When RePt$_5$ (Cmmm, #65) is calculated with HSE06 hybrid DFT, the cell volume (Z = 2) is 179.6 Å³.